Simulation summary

InLa₅S₈ [No. 82]
functional: r2SCAN
electron mass (in the ab plane): 0.98 m_e
electron mass (along c): 1.2 m_e